Simulation summary

LiCaBr₃Cl₂ in Pnma, #62 / DFT-r2SCAN / magnetization M: 0.00 Bohr magnetons per atom
SbTe in P3̄m1, #164 / r2SCAN+rVV10 / average QTAIM atomic volume of Sb: 28.2 Å^3 / average QTAIM atomic volume of Te: 36.6 Å^3
Ti₂Ni₉Si in P4/mmm, #123 / DFT-r2SCAN / modulus of rigidity (G): 112 GPa / elastic modulus: 287 GPa / Poisson's ratio (μ): 0.28 / mass density: 8.17 g/cc / K: 222 GPa / A_U: 0.52
Pd₈SbP₂ in C2/m, #12 / DFT-r2SCAN / Im ε_inter at ħω = 3 eV: 11 / Im ε_inter at ħω = 5 eV: 6.8
Na₃Mg₂RhO₆ in C2/m, #12 / DFT-r2SCAN / closest Rh–O contact distance: 1.95 angstrom / closest Mg–O contact distance: 2.08 angstrom / closest Na–O contact distance: 2.32 angstrom
In₃GaP₃Sb in Pmm2, #25 / MACE-MPA-0 (machine-learned potential) / V/N: 27.2 Å3/atom
CaBiO(CO₃)F in Pcca, #54, CB electrons / HSE06 + spin-orbit coupling / (S²σ/τ)_max at T = 300 K: 4.1 ×10¹⁰ W/(m K² s) / (S²σ/τ)_max at T = 600 K: 11 ×10¹⁰ W/(m K² s) / (S²σ/τ)_max at T = 900 K: 18 ×10¹⁰ W/(m K² s)
L12 TiCo3 in Pm-3m / DFT-r2SCAN / PDOS(E_F) of titanium 3d orbitals per eV per atom of Ti: 0.23 / PDOS(E_F) of cobalt 3d orbitals per eV per atom of Co: 0.99
SrFeRhAs2 in I-4m2, (100) surface, 4.0 Å film / r2SCAN+rVV10 / largest atomic spin magnetic moment: 2.757 Bohr magnetons
YInOTe2 in P4/nmm, on the lattice of YInOSe2 / OFR2 / DOS near E_F (about ±0.2 eV): 0.203 states/eV per atom
half-Heusler HfNiSn in F-43m / vdW-DF3-opt2 / heat of formation: -0.65 eV atom⁻¹
orthorhombic calcium titanate in Pnma, #62, V_Ca, at the allowed chemical potentials that minimize its formation energy / r2SCAN with HSE06 band edges (remark: By its imaginary polar vibration the perfect crystal would distort at 0 K, and these numbers are for the undistorted form) / formation energy E_f of the defect with charge +4 for a Fermi level at the top of the valence band: -0.53 eV / formation energy E_f of the defect with charge +3 for a Fermi level at the top of the valence band: 0.06 eV / formation energy E_f of the defect with charge +2 for a Fermi level at the top of the valence band: 1.08 eV / formation energy E_f of the defect with charge +1 for a Fermi level at the top of the valence band: 2.45 eV / formation energy E_f of the defect with charge 0 for a Fermi level at the top of the valence band: 3.94 eV / formation energy E_f of the defect with charge -2 for a Fermi level at the top of the valence band: 5.44 eV
Au₃BS₃ in P1̄, #2 / r2SCAN+rVV10 / mass density: 7.12 g/cc / E_coh: 3.96 eV atom⁻¹
BaYPd8B2 in P6/mmm / DFT-r2SCAN / volume-normalized absorption cross section of a small nanosphere in water (400–700 nm): 18 μm²/μm³ / volume-normalized absorption cross section of a small nanosphere in water (700–1350 nm): 5.7 μm²/μm³
Pr₅Zr₃Ni₁₆As₁₂ in P6̄2m, #189 / DFT-r2SCAN / n(Pr 5d) per atom summed over filled states: 2.4 / band center ε_5d − E_F of occupied Pr states: -3.06 eV / n(Zr 4d) per atom summed over filled states: 3.2 / band center ε_4d − E_F of occupied Zr states: -3.04 eV / n(Ni 3d) per atom summed over filled states: 8.9 / band center ε_3d − E_F of occupied Ni states: -2.00 eV
PbTiO₄ in I4₁md, #109 / DFT-r2SCAN / K: 178 GPa
Y₃Pt₃Al in Cmcm, #63 / DFT-r2SCAN / unscreened Drude ħω_p: 3.36 eV / smallest eigenvalue of the unscreened plasma frequency tensor: 2.31 eV / ħω of the lowest plasmon: 12.80 eV / LSPR quality factor −ε′/ε″ (λ = 633 nm): 0.40 / fraction of incident sunlight absorbed by an opaque specimen: 40 % / luminous transmittance T_lum for a 10 nm thin film: 35 %
film of Cu on GaAs(110) / r2SCAN with HSE06 band edges (remark: this method failed a lab check: a barrier's change between two contacts on one III–V crystal; this method failed a lab check: a barrier's change between two nitrides or other such compounds on Si or Ge) / n-type barrier height: 0.592 eV / p-type barrier height: 0.634 eV; vs experimental value: Cu on GaAs: Schottky barrier for electrons = 0.82 eV (300 K, n-type, vacuum-cleaved surface, photoelectric), Schottky barrier for holes = 0.45 eV (single crystal, (100) face, p-type, I-V)
CuNb2S4 in P3m1 / r2SCAN+rVV10 / average Cu Bader charge: 0.54 e / average Nb Bader charge: 1.61 e / average S Bader charge: -0.94 e
La₃ScGa₂ in Ibam, #72 / DFT-r2SCAN / PDOS(E_F) of lanthanum 5d orbitals per eV per atom of La: 0.64 / PDOS(E_F) of lanthanum 4f orbitals per eV per atom of La: 0.078 / PDOS(E_F) of scandium 3d orbitals per eV per atom of Sc: 0.71 / PDOS(E_F) of gallium 4s orbitals per eV per atom of Ga: 0.019 / PDOS(E_F) of gallium 4p orbitals per eV per atom of Ga: 0.34
CaAu₂SnS₄ in I222, #23 / r2SCAN+rVV10 / b-axis hole effective mass: 0.46 m₀ / m_h* along c: 0.54 m₀ / hole effective mass along [100]: 2.0 m₀
BiCuO₃ in P2₁/c, #14, absolute temperature 600 K / DFT-r2SCAN / median group speed of heat-carrying modes in the direction of poorest heat conduction: 1.3 km s⁻¹ / median phonon scattering time for heat-carrying modes in the direction of poorest heat conduction: 11 ps
Ti2Pt9Au in P4/mmm / DFT-r2SCAN / PDOS(E_F) of titanium 3d orbitals per eV per atom of Ti: 0.37 / PDOS(E_F) of platinum 5d orbitals per eV per atom of Pt: 0.74 / PDOS(E_F) of gold 5d orbitals per eV per atom of Au: 0.28
Ag₂MoTe₄O₁₂ in C2/c, #15 / DFT-r2SCAN / K/G: 2.68 / speed of longitudinal sound waves: 3.19 km s⁻¹ / transverse sound velocity: 1.59 km s⁻¹ / mean sound velocity v_m: 1.79 km s⁻¹ / Debye temp.: 216 K / minimum lattice thermal conductivity: 0.59 W m-1 K-1